DFT results

crystal  space group  case  method  phonon frequency below which 50% of the heat is carried [cm-1]  phonon frequency below which 90% of the heat is carried [cm-1]
SnP$_{2}$Se$_{6}$  R3  at a temperature of 300 K  r2SCAN+rVV10  32  80
BiCoSbO$_{6}$  P4$_{2}$nm  at a temperature of 300 K  r2SCAN+U  66  151
AgCd2GaTe4  I-42m  at 300 K  r2SCAN+rVV10  21  61
LaPdBi  F-43m  at 300 K  r2SCAN+rVV10  50  88